{"formula": "Mn(OH)Cl", "sg": "P6₃mc", "xc": "r2SCAN+U+rVV10", "unit cell volume (Z = 2) [Å³]": 107.1}
{"formula": "La2ScInO6", "sg": "P21/c", "xc": "DFT (PBEsol)", "unit cell volume [Å³]": 269.9, "number of formula units Z": 2}
{"formula": "quartz (SiO₂)", "sg": "P3₂21", "xc": "vdW-DF", "unit cell volume [Å³]": 113.5, "number of atoms in the cell": 9}
{"formula": "CoPt", "sg": "P3̄m1", "xc": "SevenNet-l3i5 (machine-learned potential)", "remark": "doubtful: it relaxed to a cell whose proportions differ from the given one's by over 8%", "unit cell volume (Z = 2) [Å³]": 55.91}
{"formula": "Cu4NiS4", "sg": "I4/m", "xc": "r2SCAN meta-GGA", "unit cell volume [Å³]": 299.5, "number of formula units Z": 2}
{"formula": "K₇NaO₄", "sg": "Imm2", "xc": "r2SCAN meta-GGA", "unit cell volume [Å³]": 581.9, "number of formula units Z": 2}
{"formula": "Ta3O6N", "sg": "Cc", "xc": "r2SCAN+rVV10", "unit cell volume (40 atoms) [Å³]": 476.0, "volume per atom [Å³]": 11.90}
{"formula": "Rb₂HgBiF₆", "sg": "Fm3̄m", "xc": "DFT (PBEsol)", "unit cell volume [Å³]": 853.3, "number of formula units Z": 4}
{"formula": "LaCu₂BiO₂Se₂", "sg": "P4mm", "xc": "LC-ωPBE", "unit cell volume [Å³]": 138.6, "number of atoms in the cell": 8, "volume per atom [Å³]": 17.32}
{"formula": "ZrMoCN", "sg": "P31m", "xc": "DFT (PBEsol)", "unit cell volume (12 atoms) [Å³]": 142.5, "volume per atom [Å³]": 11.87}
{"formula": "ordered GaP₀.₅As₀.₅", "sg": "P4̄m2", "xc": "PET-OMat-S (machine-learned potential)", "unit cell volume (8 atoms) [Å³]": 178.3}
{"formula": "PdMgF₆", "sg": "R3̄", "xc": "optB88-vdW", "unit cell volume (hexagonal axes) [Å³]": 287.8, "number of atoms in the cell": 24}
{"formula": "La₈As₃SeS₄", "sg": "R3̄m", "xc": "r2SCAN+rVV10", "unit cell volume (hexagonal axes, Z = 3) [Å³]": 1304}
{"formula": "Be₂As₂Te", "sg": "P222₁", "xc": "r2SCAN meta-GGA", "unit cell volume [Å³]": 214.0, "number of atoms in the cell": 10}
{"formula": "antiperovskite Co₄N", "xc": "revTPSS", "unit cell volume [Å³]": 50.01, "number of formula units Z": 1, "volume per atom [Å³]": 10.00}
{"formula": "Zn₂Si₂S₃Te₃", "sg": "C2/m", "xc": "PET-OMAD-S (machine-learned potential)", "unit cell volume [Å³]": 422.2, "number of formula units Z": 2, "volume per atom [Å³]": 21.11}
{"formula": "MgAl₂SiO₆", "sg": "P6̄m2", "xc": "MACE-MPA-0+D3(BJ) (machine-learned potential)", "unit cell volume (10 atoms) [Å³]": 96.98}
{"formula": "ZrZn₂Ge", "sg": "P4/mmm", "xc": "r2SCAN meta-GGA", "unit cell volume (4 atoms) [Å³]": 65.60}
{"formula": "delafossite CuInO₂", "xc": "WC", "unit cell volume (hexagonal axes, Z = 3) [Å³]": 164.0}
{"formula": "L1₁-ordered PtCu", "xc": "r2SCAN meta-GGA", "unit cell volume (hexagonal axes) [Å³]": 81.68, "number of atoms in the cell": 6}
{"formula": "NaAg₂TlCl₆", "sg": "R3", "xc": "DFT (PBEsol)", "unit cell volume (hexagonal axes, Z = 3) [Å³]": 728.1}
{"formula": "thortveitite (Sc₂Si₂O₇)", "xc": "DFT-LDA", "unit cell volume (Z = 2) [Å³]": 246.9}
{"formula": "Ni₂TiSn", "sg": "Fm3̄m", "xc": "DFT (PBEsol)", "unit cell volume (Z = 4) [Å³]": 220.2, "volume per atom [Å³]": 13.76}
{"formula": "Li₄CuNI₂", "sg": "Immm", "xc": "rev-vdW-DF2", "unit cell volume (Z = 2) [Å³]": 324.1}
{"formula": "LiCa₂PO", "sg": "P4/mmm", "xc": "rMS-RPBEl", "unit cell volume (5 atoms) [Å³]": 89.77}
{"formula": "Ca₂MgRh₂", "sg": "Immm", "xc": "r2SCAN meta-GGA", "unit cell volume (Z = 2) [Å³]": 212.9}
{"formula": "hcp Cu", "xc": "EAM (force field)", "unit cell volume [Å³]": 23.80, "number of atoms in the cell": 2}
{"formula": "Ca₂ThF₈", "sg": "I4/mmm", "xc": "PBE0", "unit cell volume [Å³]": 343.9, "number of atoms in the cell": 22}
{"formula": "Hf3Pd2Ni2P4", "sg": "Pm", "xc": "MACE-MPA-0 (machine-learned potential)", "unit cell volume [Å³]": 171.2, "number of formula units Z": 1}
{"formula": "SrBe₂N₂", "sg": "I4/mcm", "xc": "r2SCAN+rVV10", "unit cell volume [Å³]": 234.8, "number of formula units Z": 4}
{"formula": "TlNbTe₂", "sg": "P6̄m2", "xc": "optB88-vdW", "unit cell volume [Å³]": 122.3, "number of formula units Z": 1}
{"formula": "NaBaAgHfS₄", "sg": "P4̄2c", "xc": "r2SCAN meta-GGA", "unit cell volume (16 atoms) [Å³]": 412.6}